scheelite-type BaMoO4 / r2SCAN meta-GGA / volume of the unit cell 401.9 Å³ / number of formula units Z 4 / volume per atom 16.75 Å³